Au1 Cu1 Pd1 Ti1 in I4̄m2 by r2SCAN → compression modulus 171 GPa
Nb1 Ta8 in I4/mmm by r2SCAN → elastic shear modulus 62.5 GPa, elastic modulus (E) 170 GPa, Poisson's ratio ν 0.36, crystallographic density D_x 15.8 g/cm3, bulk modulus 200 GPa, universal anisotropy index A^U 0.06
Ga1 In1 O4 Zn1 in R3m by r2SCAN → powder SHG coefficient 2.00 pm/V, largest second-harmonic generation d coefficient for all-parallel polarisations 2.56 pm/V, Miller's delta 0.068 pm/V
Sc3 Zr1 in Pmm2 by PBEsol → average volume per atom 23.1 Å³ per atom
Lu2(CN2)3 in R-3c by r2SCAN → pressure coefficient of the highest-frequency mode 10.2 cm-1/GPa, mode Grüneisen parameter γ of the highest optical phonon 0.31, smallest Gruneisen parameter of phonon modes at 50 cm-1 and above -3.6, volumetric elastic modulus 70 GPa
Ir1 Ti6 Zn1 in Pm3̄ by r2SCAN → interband ε_2 at 3 eV 12, interband ε_2 at 5 eV 9.4
Rh6In2Sn3B2 in P-62m by r2SCAN → number of 4d electrons per rhodium atom in filled states 8.3, mean energy of the filled rhodium 4d states measured from the Fermi level -2.83 eV, number of 5s electrons per indium atom in filled states 1.2, mean energy of the filled indium 5s states measured from the Fermi level -5.35 eV, number of 5p electrons per indium atom in filled states 1.9, mean energy of the filled indium 5p states measured from the Fermi level -2.97 eV
amorphous Ge₂₈Se₅₈Sn₁₄ by r2SCAN (remark: a learned potential made the glass) → static dielectric constant ε_0 19.537
ZnSb2Te in R3m by r2SCAN+rVV10 → energy above hull (E_hull) 89 meV per atom, cohesion energy 2.62 eV/atom, crystallographic density D_x 5.82 g/cm3, formation enthalpy with spin-orbit coupling -0.173 eV/atom
InAlPAs in Pmm2 by PBEsol → average volume per atom 24.0 Å³ per atom
Co3 Ni1 Si8 in Pm3̄m by r2SCAN → average volume per atom 12.6 Å³ per atom
Tm2V2O7 in Fd-3m by r2SCAN+U (remark: without LO-TO splitting) → ω_max(Γ) 766 cm-1
Cl6 Cs1 Cu1 in P1̄ by r2SCAN+rVV10 shifted to the HSE06 gap → calculated absorption onset relative to the band gap 0.21 eV, direct absorption onset at α = 10 μm⁻¹ 2.00 eV, ideal solar conversion efficiency of a 0.5 micron thick PV cell without phonon-assisted absorption 17.8 %
ordered CuIn₀.₅Ga₀.₅S₂ in I4̄2m by r2SCAN → mean net atomic charge of Cu from Bader analysis 0.52 e, mean net atomic charge of In from Bader analysis 1.33 e, mean net atomic charge of Ga from Bader analysis 1.29 e, mean net atomic charge of S from Bader analysis -0.92 e
Pb1 Sn7 in P4̄3m by r2SCAN → enthalpy of formation 0.03 eV/atom
Au2 Bi4 K1 in P4₂/mnm, (100) facet, slab: large by r2SCAN → r²SCAN adsorption energy of O 0.85 eV
MnRh3Zn2 in Cmmm by r2SCAN → number of 3d electrons per manganese atom in filled states 5.5, mean energy of the filled manganese 3d states measured from the Fermi level -2.66 eV, number of 4d electrons per rhodium atom in filled states 8.6, mean energy of the filled rhodium 4d states measured from the Fermi level -2.25 eV, number of 3d electrons per zinc atom in filled states 10, mean energy of the filled zinc 3d states measured from the Fermi level -6.80 eV
orthorhombic PbZrO₃(011)/tetragonal Bi₂O₂Te(112) by r2SCAN+rVV10 → W_sep 1.03 J m-2, minimum interfacial distance 2.20 Å, interfacial dipole shift -0.107 eV
As4 Ga1 In5 P2 in P4mm by PBEsol → DOS within ~0.4 eV of E_F 0.481 states/eV per atom
Cs3AuI2 in I4/mmm by HSE06 (remark: without LO-TO splitting) → ω_max(Γ) 62 cm-1
SrLaGaO4 in I4mm, Y on Sr's site by r2SCAN with HSE06 band edges (remark: further charges may be stable) → ε(0/+) − E_v 4.77 eV, E_c − ε(0/+) 0.01 eV
Ce1 Li4 S8 Y3 in R3̄m by r2SCAN → ⟨V_Bader⟩(Li) 4.0 Å³, ⟨V_Bader⟩(Ce) 19.4 Å³, ⟨V_Bader⟩(Y) 14.3 Å³, ⟨V_Bader⟩(S) 32.2 Å³
Nb2 Re1 in P3̄m1, (112̄0) facet by r2SCAN → surface energy γ 2.81 J m-2
TaMo3Te8 in Imm2 by vdW-DF2 → DOS within ~0.4 eV of E_F 0.389 states/eV per atom